First-principles data

compound; space group; functional; computed lowest direct bandgap [eV]
V4MgSe8; C2/m; HSE06 hybrid DFT; 0.29